First-principles data

compound & symmetry & method & result \\
\hline
cubic NiCrTi$_2$ & No. 225 & r2SCAN meta-GGA & hull distance 100 meV per atom; E$_{coh}$ per atom 4.49 eV atom⁻¹; electronic density of states at the Fermi level N(E$_F$) 0.51 per eV per atom; band-structure Sommerfeld coefficient γ$_{band}$ 4.76 mJ/(mol K²); theoretical density 6.41 g/cm^3 \\
orthorhombic Sc$_6$SbTe$_2$ & No. 62 & r2SCAN meta-GGA & hull distance 0.0 meV per atom; E$_{coh}$ per atom 4.39 eV atom⁻¹; electronic density of states at the Fermi level N(E$_F$) 0.70 per eV per atom; band-structure Sommerfeld coefficient γ$_{band}$ 14.76 mJ/(mol K²); theoretical density 5.00 g/cm^3; formation energy E$_f$ calculated with spin–orbit coupling (SOC) -0.916 eV atom⁻¹ \\
Ca3Ni7Ag2 & R-3m & r2SCAN meta-GGA & hull distance 73 meV per atom; E$_{coh}$ per atom 3.79 eV atom⁻¹; electronic density of states at the Fermi level N(E$_F$) 0.65 per eV per atom; band-structure Sommerfeld coefficient γ$_{band}$ 18.2 mJ/(mol K²); theoretical density 6.68 g/cm^3 \\
cubic SnY$_3$N & No. 221 & r2SCAN meta-GGA & hull distance 44 meV per atom; E$_{coh}$ per atom 5.28 eV atom⁻¹; electronic density of states at the Fermi level N(E$_F$) 0.54 per eV per atom; band-structure Sommerfeld coefficient γ$_{band}$ 6.35 mJ/(mol K²); theoretical density 6.03 g/cm^3; formation energy E$_f$ calculated with spin–orbit coupling (SOC) -1.203 eV atom⁻¹ \\
orthorhombic AlBa$_2$Ge$_3$ & No. 69 & r2SCAN meta-GGA & hull distance 73 meV per atom; E$_{coh}$ per atom 3.76 eV atom⁻¹; electronic density of states at the Fermi level N(E$_F$) 0.48 per eV per atom; band-structure Sommerfeld coefficient γ$_{band}$ 6.84 mJ/(mol K²); theoretical density 5.11 g/cm^3 \\
CsCl-type HgPr & - & r2SCAN meta-GGA & hull distance 0.0 meV per atom; electronic density of states at the Fermi level N(E$_F$) 1.01 per eV per atom; band-structure Sommerfeld coefficient γ$_{band}$ 4.76 mJ/(mol K²); theoretical density 9.99 g/cm^3; non-4f contribution to the total magnetic moment 0.48 μB per formula unit; formation energy E$_f$ calculated with spin–orbit coupling (SOC) -0.588 eV atom⁻¹ \\
tetragonal Cu$_5$S$_4$ & No. 121 & r2SCAN meta-GGA & hull distance 5 meV per atom; E$_{coh}$ per atom 3.75 eV atom⁻¹; electronic density of states at the Fermi level N(E$_F$) 0.65 per eV per atom; band-structure Sommerfeld coefficient γ$_{band}$ 13.86 mJ/(mol K²); theoretical density 5.03 g/cm^3 \\
orthorhombic Re$_2$U & - & r2SCAN meta-GGA & hull distance 0.0 meV per atom; E$_{coh}$ per atom 6.88 eV atom⁻¹; electronic density of states at the Fermi level N(E$_F$) 1.18 per eV per atom; band-structure Sommerfeld coefficient γ$_{band}$ 8.34 mJ/(mol K²); theoretical density 18.56 g/cm^3; formation energy E$_f$ calculated with spin–orbit coupling (SOC) -0.077 eV atom⁻¹ \\
rhombohedral RuV$_3$Ta$_2$ & No. 166 & r2SCAN meta-GGA & hull distance 0.0 meV per atom; E$_{coh}$ per atom 6.35 eV atom⁻¹; electronic density of states at the Fermi level N(E$_F$) 0.69 per eV per atom; band-structure Sommerfeld coefficient γ$_{band}$ 9.72 mJ/(mol K²); theoretical density 11.36 g/cm^3; formation energy E$_f$ calculated with spin–orbit coupling (SOC) -0.320 eV atom⁻¹ \\
Sr2Au3Zn5 & Ibam & r2SCAN meta-GGA & hull distance 17 meV per atom; E$_{coh}$ per atom 2.61 eV atom⁻¹; electronic density of states at the Fermi level N(E$_F$) 0.43 per eV per atom; band-structure Sommerfeld coefficient γ$_{band}$ 10.0 mJ/(mol K²); theoretical density 8.68 g/cm^3; formation energy E$_f$ calculated with spin–orbit coupling (SOC) -0.493 eV atom⁻¹ \\
tetragonal AgCu$_3$Mg$_4$ & No. 123 & r2SCAN meta-GGA & hull distance 49 meV per atom; E$_{coh}$ per atom 2.76 eV atom⁻¹; electronic density of states at the Fermi level N(E$_F$) 0.29 per eV per atom; band-structure Sommerfeld coefficient γ$_{band}$ 5.44 mJ/(mol K²); theoretical density 5.16 g/cm^3 \\
tetragonal AgPd$_3$La$_2$Sb$_4$ & No. 115 & r2SCAN meta-GGA & hull distance 32 meV per atom; E$_{coh}$ per atom 4.18 eV atom⁻¹; electronic density of states at the Fermi level N(E$_F$) 0.36 per eV per atom; band-structure Sommerfeld coefficient γ$_{band}$ 8.4 mJ/(mol K²); theoretical density 8.44 g/cm^3; formation energy E$_f$ calculated with spin–orbit coupling (SOC) -0.851 eV atom⁻¹ \\
monoclinic RuLaGe$_2$ & No. 11 & r2SCAN meta-GGA & hull distance 3 meV per atom; E$_{coh}$ per atom 5.25 eV atom⁻¹; electronic density of states at the Fermi level N(E$_F$) 0.37 per eV per atom; band-structure Sommerfeld coefficient γ$_{band}$ 3.48 mJ/(mol K²); theoretical density 7.74 g/cm^3 \\
Eu2PtSi3 & P6/mmm & r2SCAN meta-GGA & hull distance 0.0 meV per atom; E$_{coh}$ per atom 4.93 eV atom⁻¹; electronic density of states at the Fermi level N(E$_F$) 0.81 per eV per atom; band-structure Sommerfeld coefficient γ$_{band}$ 11.40 mJ/(mol K²); theoretical density 7.57 g/cm^3; formation energy E$_f$ calculated with spin–orbit coupling (SOC) -0.927 eV atom⁻¹ \\
orthorhombic AgLaCaSi$_3$ & No. 69 & r2SCAN meta-GGA & hull distance 37 meV per atom; E$_{coh}$ per atom 4.41 eV atom⁻¹; electronic density of states at the Fermi level N(E$_F$) 0.48 per eV per atom; band-structure Sommerfeld coefficient γ$_{band}$ 6.72 mJ/(mol K²); theoretical density 4.63 g/cm^3 \\
orthorhombic Au$_3$Pt$_2$Sr$_8$ & No. 65 & r2SCAN meta-GGA & hull distance 53 meV per atom; E$_{coh}$ per atom 3.44 eV atom⁻¹; electronic density of states at the Fermi level N(E$_F$) 0.61 per eV per atom; band-structure Sommerfeld coefficient γ$_{band}$ 18.6 mJ/(mol K²); theoretical density 6.64 g/cm^3; formation energy E$_f$ calculated with spin–orbit coupling (SOC) -0.658 eV atom⁻¹ \\
monoclinic Zn$_2$MgSr$_2$ & No. 15 & r2SCAN meta-GGA & hull distance 9 meV per atom; E$_{coh}$ per atom 1.83 eV atom⁻¹; electronic density of states at the Fermi level N(E$_F$) 0.80 per eV per atom; band-structure Sommerfeld coefficient γ$_{band}$ 9.45 mJ/(mol K²); theoretical density 3.78 g/cm^3 \\
orthorhombic Ga$_9$Mn$_2$Sc$_3$ & No. 71 & r2SCAN meta-GGA & hull distance 13 meV per atom; E$_{coh}$ per atom 3.62 eV atom⁻¹; electronic density of states at the Fermi level N(E$_F$) 0.32 per eV per atom; band-structure Sommerfeld coefficient γ$_{band}$ 10.6 mJ/(mol K²); theoretical density 6.23 g/cm^3 \\
cubic V$_2$CuSe$_4$ & No. 227 & r2SCAN meta-GGA & hull distance 52 meV per atom; E$_{coh}$ per atom 4.11 eV atom⁻¹; electronic density of states at the Fermi level N(E$_F$) 0.61 per eV per atom; band-structure Sommerfeld coefficient γ$_{band}$ 10.01 mJ/(mol K²); theoretical density 5.67 g/cm^3 \\
Fe3Co2Ir & Cmmm & r2SCAN meta-GGA & hull distance 16 meV per atom; E$_{coh}$ per atom 5.29 eV atom⁻¹; electronic density of states at the Fermi level N(E$_F$) 0.56 per eV per atom; band-structure Sommerfeld coefficient γ$_{band}$ 7.86 mJ/(mol K²); theoretical density 10.8 g/cm^3; formation energy E$_f$ calculated with spin–orbit coupling (SOC) -0.195 eV atom⁻¹ \\
Hf2CBi & P63/mmc & r2SCAN meta-GGA & hull distance 28 meV per atom; E$_{coh}$ per atom 6.32 eV atom⁻¹; electronic density of states at the Fermi level N(E$_F$) 0.41 per eV per atom; band-structure Sommerfeld coefficient γ$_{band}$ 3.84 mJ/(mol K²); theoretical density 13.23 g/cm^3; formation energy E$_f$ calculated with spin–orbit coupling (SOC) -0.647 eV atom⁻¹ \\
tetragonal Ga$_4$Co$_5$Mo & No. 123 & r2SCAN meta-GGA & hull distance 30 meV per atom; E$_{coh}$ per atom 4.20 eV atom⁻¹; electronic density of states at the Fermi level N(E$_F$) 0.27 per eV per atom; band-structure Sommerfeld coefficient γ$_{band}$ 6.3 mJ/(mol K²); theoretical density 9.24 g/cm^3 \\
BiNpPuO2 & Cmcm & r2SCAN meta-GGA & hull distance 0.0 meV per atom; E$_{coh}$ per atom 5.73 eV atom⁻¹; electronic density of states at the Fermi level N(E$_F$) 0.65 per eV per atom; band-structure Sommerfeld coefficient γ$_{band}$ 7.60 mJ/(mol K²); theoretical density 11.44 g/cm^3; formation energy E$_f$ calculated with spin–orbit coupling (SOC) -2.608 eV atom⁻¹ \\
Ba2AgIn3Al4 & P-4m2 & r2SCAN meta-GGA & hull distance 43 meV per atom; E$_{coh}$ per atom 3.19 eV atom⁻¹; electronic density of states at the Fermi level N(E$_F$) 0.33 per eV per atom; band-structure Sommerfeld coefficient γ$_{band}$ 7.9 mJ/(mol K²); theoretical density 5.37 g/cm^3 \\